Simulation summary

tetragonal BeSnP<sub>2</sub> (space group P-4m2); r2SCAN+rVV10; computed band gap 0.71 eV
triclinic C<sub>16</sub>H<sub>20</sub>MnN<sub>10</sub>O<sub>4</sub>S<sub>2</sub> (space group P-1); r2SCAN+rVV10; nearest neighbours (O–H) 0.97 Å; nearest neighbours (N–H) 1.01 Å; nearest neighbours (C–H) 1.08 Å; nearest neighbours (C–N) 1.18 Å; nearest neighbours (C–O) 1.25 Å; nearest neighbours (C–C) 1.38 Å
gillespite (BaFeSi<sub>4</sub>O<sub>10</sub>); r2SCAN+U; electron mass (in the ab plane) 0.52 m_e; electron mass (along c) 0.61 m_e
tetragonal LaRuIrP<sub>2</sub> (space group I-4m2), Ru-99 Mossbauer data; r2SCAN; isomer shift against Ru metal (Ru) -0.45 mm/s; quadrupole coupling (Ru) 0.04 mm/s; field gradient Vzz (Ru) 0.48 ×10²¹ V/m²; field gradient's asymmetry (Ru) 0.00
monoclinic Zr<sub>2</sub>CoSi<sub>2</sub> (010) surface (space group C2/m), 3.8 Å thin film; r2SCAN; mean distance to the nearest neighbour 2.409 Å; distance between the film's outermost nuclei 2.557 Å; shortest distance between two atoms 2.252 Å
rhombohedral ScSb<sub>3</sub>Te<sub>6</sub> (space group R-3m), single Sb ↔ Sc site swap, charge: 0; r2SCAN+rVV10; energy to exchange two nearby atoms -0.18 eV
BaNiZrS₃ (space group Cmcm); r2SCAN; states at the Fermi level per eV per atom of its element (Ba 5d) 0.052; states at the Fermi level per eV per atom of its element (Ni 3d) 0.31; states at the Fermi level per eV per atom of its element (Zr 4d) 0.22; states at the Fermi level per eV per atom of its element (S 3p) 0.047
CaGa2Al (space group Pnma); r2SCAN; nearest neighbours (Ga–Ga) 2.47 Å; nearest neighbours (Ga–Al) 2.57 Å; nearest neighbours (Ca–Ga) 3.12 Å
orthorhombic Rb<sub>4</sub>O<sub>8</sub>ICl<sub>3</sub> (space group Imm2); r2SCAN; mean electron effective mass 0.90 m_e
orthorhombic Y<sub>2</sub>Pa<sub>2</sub>Se<sub>7</sub> (space group Imm2); r2SCAN; net magnetic moment 0.00 μB/atom
tetragonal BeHgGe<sub>2</sub>As<sub>4</sub> (space group I-42m); PBEsol (remark: without LO-TO splitting); highest zone-center phonon frequency 512 cm-1
trigonal K<sub>3</sub>HCl<sub>2</sub> (space group P-3m1), +0.75% uniaxial strain parallel to [11-20]; PBEsol (remark: without LO-TO splitting); highest zone-center phonon frequency 610 cm-1